First-principles data

* monoclinic hafnium(IV) oxide, C-Cu pair ($\mathrm{C_{O}}$–$\mathrm{Cu_{i}}$): HSE06 (remark: the host may rearrange around C_O–Cu_i(+4); a level of C_O–Cu_i may be missing) (+4/0) CTL above the VBM 2.52 eV, (+4/0) CTL below the CBM 3.17 eV
* ordered AlSb$_{0.75}$As$_{0.25}$ (space group P-43m, No. 215), O at the Sb position ($\mathrm{O_{Sb}}$): r2SCAN+rVV10 with HSE06 band edges (remark: further charges may be stable) (+1/-1) CTL above the VBM 0.64 eV, (+1/-1) CTL below the CBM 0.77 eV
* La$_{4}$N$_{2}$Se$_{3}$ (space group C2/c, No. 15), N antisite on the Se site ($\mathrm{N_{Se}}$), site 4e at 0 0.4 0.25: HSE06 (+3/+1) CTL above the VBM 0.76 eV, (+3/+1) CTL below the CBM 1.63 eV, (+1/-1) CTL above the VBM 1.08 eV, (+1/-1) CTL below the CBM 1.31 eV
* tetragonal yttrium oxide fluoride (space group P4/nmm, No. 129), S at the F position ($\mathrm{S_{F}}$): HSE06 (+2/+1) CTL above the VBM 0.67 eV, (+2/+1) CTL below the CBM 5.97 eV, (+1/-1) CTL above the VBM 2.10 eV, (+1/-1) CTL below the CBM 4.53 eV
* chalcopyrite silver aluminium diselenide, interstitial Ag ($\mathrm{Ag_{i}}$): DD-RSH-CAM (+1/0) CTL above the VBM 2.88 eV, donor ionization energy (+1/0) 0.03 eV
* AlZnAsSe (space group R3m, No. 160), Al vacancy ($\mathrm{V_{Al}}$): HSE06 acceptor ionization energy (0/-1) 0.84 eV, (0/-1) CTL below the CBM 1.58 eV, (-1/-2) CTL above the VBM 1.13 eV, (-1/-2) CTL below the CBM 1.28 eV, (-2/-3) CTL above the VBM 1.75 eV, (-2/-3) CTL below the CBM 0.67 eV
* AlGa$_{2}$Sb$_{3}$ (space group I-4m2, No. 119), Sb antisite on the Al site ($\mathrm{Sb_{Al}}$): r2SCAN+rVV10 with HSE06 band edges (+2/+1) CTL above the VBM 0.33 eV, (+2/+1) CTL below the CBM 0.85 eV, (+1/0) CTL above the VBM 0.75 eV, donor ionization energy (+1/0) 0.43 eV
* CsNbB2O6 (space group Pmn21), B vacancy: HSE06 (+3/+1) CTL above the VBM 1.11 eV, (+3/+1) CTL below the CBM 3.71 eV, (+1/-1) CTL above the VBM 2.14 eV, (+1/-1) CTL below the CBM 2.68 eV, (-1/-3) CTL above the VBM 3.35 eV, (-1/-3) CTL below the CBM 1.47 eV
* aluminium nitride, As at the N position ($\mathrm{As_{N}}$): PBE0 (remark: As_N can rearrange into a lower defect; at or just beyond a band edge in HSE06) acceptor ionization energy (0/-1) 6.11 eV, (0/-1) CTL below the CBM 0.21 eV
* ordered Cd$_{0.5}$Zn$_{0.5}$Se (space group R3m, No. 160), Li at the Cd position ($\mathrm{Li_{Cd}}$): r2SCAN+rVV10 with HSE06 band edges acceptor ionization energy (0/-1) 0.09 eV, (0/-1) CTL below the CBM 1.64 eV
* Sn$_{8}$Ba$_{13}$Si$_{6}$As$_{22}$ (space group I-42m, No. 121), Al at the Si position ($\mathrm{Al_{Si}}$), site 8i at 0.08 0.08 0.6: HSE06 acceptor ionization energy (0/-1) 0.03 eV, (0/-1) CTL below the CBM 1.15 eV
* In$_{2}$HgCu$_{2}$S$_{5}$ (space group Cm, No. 8), In antisite on the Hg site ($\mathrm{In_{Hg}}$): HSE06 (+1/0) CTL above the VBM 0.74 eV, donor ionization energy (+1/0) 0.00 eV